* AcCo₄O₈ (C2/m, #12): r2SCAN+U critical temperature for antiferromagnetic order 24 K, magnetic ordering temperature in the mean-field approximation 38 K, Curie–Weiss temperature 36 K, spin wave (SW) bandwidth WSW 30 meV, spin-wave velocity along the fastest direction 2.4 km s⁻¹, lowest magnon velocity 0.61 km s⁻¹
* cubic Y2O3 (Ia-3), F on O's site next to N on O's site: PBE0 (remark: F_O–N_O(+5) may not be converged) pairing energy (F_O (q = +1) + N_O (q = +4) ⇌ (F_O–N_O) (q = +5), positive if bound) -1.12 eV
* Be3Zn3P4 (Pmm2), (011) surface: PBEsol specific surface energy 0.59 J m⁻²
* MgGa₂Te₄ (I-42m, #121): HSE06 high-frequency relative permittivity 7.66, optical refractive index 2.77, optical birefringence 0.111, reflectivity below the band gap 0.220, electronic contribution to the polarizability 36.5 Å³ per formula unit